Calculated properties

| Crystal | Symmetry | System | Functional | Remark | Result | measured |
|---|---|---|---|---|---|---|
| Pt2Ag5 | I4/mmm | on the lattice of Ag5Cu2 | HSE | - | density of states within about 0.2 eV of the Fermi level 0.393 states/eV per atom | - |
| In4AlN3As2 | Cm | +2% uniaxial strain along [010] | HSE | - | density of states within about 0.2 eV of the Fermi level 0.037 states/eV per atom; energy relative to the unstrained cell 2.590 meV/atom; uniaxial stress, positive in tension 2.332 GPa | - |
| Au3Pt5 | R-3m | on the lattice of Pt5Pd3 | BEEF-vdW | doubtful | density of states within about 0.2 eV of the Fermi level 0.844 states/eV per atom | - |
| hcp Ni | P63/mmc | - | HISS | - | density of states within about 0.2 eV of the Fermi level 0.270 states/eV per atom; spin polarisation near the Fermi level -12.42 %; largest spin moment on one atom 0.984 μB | Ni (fcc, Fm-3m): ordered moment = 0.6 μB (for Ni, 0 K, neutron diffraction) |
| Sn4CuAu2 | C2/m | at 1 GPa | mBEEF | - | density of states within about 0.2 eV of the Fermi level 0.310 states/eV per atom | - |
| In5CoYb | P4/mmm | - | GGA-PBEsol | - | density of states within about 0.2 eV of the Fermi level 0.401 states/eV per atom | - |
| Cu5Sc | F-43m | - | GGA-PBEsol | - | density of states within about 0.2 eV of the Fermi level 0.600 states/eV per atom; shear modulus (Hill average) 48.21 GPa; Young's modulus (Hill average) 129.7 GPa; elastic constant C11 197.9 GPa; elastic constant C12 110.5 GPa; elastic constant C44 51.44 GPa | - |
| PdPtSi | Amm2 | +3% uniaxial strain along [100] | r²SCAN | - | density of states within about 0.2 eV of the Fermi level 0.214 states/eV per atom; energy relative to the unstrained cell 3.132 meV/atom; uniaxial stress, positive in tension 2.643 GPa | - |
| AlWNbTi(110) slab | F-43m | 9.0 Å film | LDA | - | density of states within about 0.2 eV of the Fermi level 0.780 states/eV per atom | - |
| Pd2InAu | P4/mmm | - | LDA | - | density of states within about 0.2 eV of the Fermi level 0.307 states/eV per atom | - |
| ZnPt2Fe | P4/mmm | - | HSE | - | density of states within about 0.2 eV of the Fermi level 0.279 states/eV per atom; spin polarisation near the Fermi level -27.44 %; largest spin moment on one atom 3.564 μB | - |
| Ga2AuRh4Fe | P4/mmm | +1.5% biaxial strain in the (001) plane | r²SCAN | - | density of states within about 0.2 eV of the Fermi level 0.528 states/eV per atom; spin polarisation near the Fermi level -31.34 %; largest spin moment on one atom 3.405 μB; orbital moment of the most magnetic element 0.056 μB | - |
| CsCl-type GaRh | - | - | HSE | - | density of states within about 0.2 eV of the Fermi level 0.223 states/eV per atom; mean Fermi velocity 7.518 10⁵ m/s | - |
| In6CN2 | C2/m | on the lattice of Sc6CN2 | optB88-vdW | - | density of states within about 0.2 eV of the Fermi level 0.262 states/eV per atom | - |
| Ga2La | Fd-3m | - | GGA-PBEsol | - | density of states within about 0.2 eV of the Fermi level 0.591 states/eV per atom; Drude plasma energy (mean over directions) 3.886 eV; resistivity times mean free path, ρλ (mean over directions) 15.02 10⁻¹⁶ Ω m² | - |
| MoTaAs2 | Imm2 | -2% biaxial strain in the (100) plane | rSCAN | - | density of states within about 0.2 eV of the Fermi level 0.338 states/eV per atom; mean Fermi velocity 4.969 10⁵ m/s; energy relative to the unstrained cell 13.54 meV/atom; mean in-plane stress, positive in tension -6.434 GPa | - |
| RhIrLa2Mg4(010) slab | Amm2 | 10.4 Å film | HSE | - | density of states within about 0.2 eV of the Fermi level 0.487 states/eV per atom | - |
| Al3Cu4PtCo2 | P3m1 | - | BEEF-vdW | - | density of states within about 0.2 eV of the Fermi level 0.783 states/eV per atom; spin polarisation near the Fermi level -47.11 %; largest spin moment on one atom 1.284 μB | - |
| NiCo5 | P4/mmm | - | LDA | - | density of states within about 0.2 eV of the Fermi level 1.175 states/eV per atom; spin polarisation near the Fermi level -71.06 %; largest spin moment on one atom 1.642 μB | - |
| Mo4Ta3 | - | (001)-cut slab, about 11 Å thick ({100} on the underlying cubic axes) | r²SCAN | - | density of states within about 0.2 eV of the Fermi level 1.468 states/eV per atom | - |
| NbMnRuGa | F-43m | -3% biaxial strain in the (001) plane | TM | - | density of states within about 0.2 eV of the Fermi level 0.778 states/eV per atom; mean Fermi velocity 2.119 10⁵ m/s; spin polarisation near the Fermi level -87.38 %; largest spin moment on one atom 0.984 μB | - |
| Au2TiMgSi2 | P-6m2 | on the lattice of MgScAu2Si2 | r²SCAN | - | density of states within about 0.2 eV of the Fermi level 0.291 states/eV per atom; spin polarisation near the Fermi level 42.70 %; largest spin moment on one atom 0.403 μB | - |
| GaNiTa | P-62m | -2% biaxial strain in the (0001) plane | r²SCAN | - | density of states within about 0.2 eV of the Fermi level 0.354 states/eV per atom; energy relative to the unstrained cell 8.661 meV/atom; mean in-plane stress, positive in tension -5.129 GPa | - |
| PtNi3Nb6 | Amm2 | at 8 GPa | r²SCAN | - | density of states within about 0.2 eV of the Fermi level 0.665 states/eV per atom | - |
| Ti6PdIn | Pm-3 | at 1.5 GPa | r2SCAN+SOC | - | density of states within about 0.2 eV of the Fermi level 1.139 states/eV per atom | - |
| Au4Nb(101) slab | I4/mmm | 8.6 Å film | rev-vdW-DF2 | - | density of states within about 0.2 eV of the Fermi level 0.531 states/eV per atom | - |
| W2SiGe | P2/m | on the lattice of Ti2SiGe | LDA+SOC | doubtful: a control may not isolate what it is meant to, or may not be quite as described | density of states within about 0.2 eV of the Fermi level 0.856 states/eV per atom; mean Fermi velocity 4.007 10⁵ m/s | - |
| PbGeSi | P-3m1 | -1.2% biaxial strain in the (0001) plane | SCAN | - | density of states within about 0.2 eV of the Fermi level 0.444 states/eV per atom | - |
| AlGaY2C | P4/mmm | - | r²SCAN | - | density of states within about 0.2 eV of the Fermi level 0.226 states/eV per atom | - |
| Ti4PdCu | P4/mmm | - | r²SCAN | - | density of states within about 0.2 eV of the Fermi level 0.548 states/eV per atom | - |
| VCrO2 | R-3m | - | AM05 | not the ground state | density of states within about 0.2 eV of the Fermi level 0.750 states/eV per atom; mean Fermi velocity 2.723 10⁵ m/s; spin polarisation near the Fermi level 11.46 %; largest spin moment on one atom 2.639 μB | - |
| Ti3Ni | Pm-3n | - | LDA | - | density of states within about 0.2 eV of the Fermi level 1.348 states/eV per atom | - |